First-principles data

1. BaAgSn (space group P63/mmc, no. 194): r2SCAN meta-GGA daylight through a 10 nm film 56 %, width of hyperbolic range 0.00 eV, mean interband ε2 from 800 to 2500 nm 17
2. Sr2Ca3Ag2 (space group C2/m): r2SCAN meta-GGA daylight through a 10 nm film 58 %, width of hyperbolic range 0.00 eV, mean interband ε2 from 800 to 2500 nm 29
3. MgCu2P2 (space group P-3m1): r2SCAN meta-GGA daylight through a 10 nm film 74 %, width of hyperbolic range 0.42 eV, mean interband ε2 from 800 to 2500 nm 21
4. Ca4AgZn3 (space group Pmm2, no. 25): r2SCAN meta-GGA daylight through a 10 nm film 47 %, width of hyperbolic range 0.00 eV, mean interband ε2 from 800 to 2500 nm 30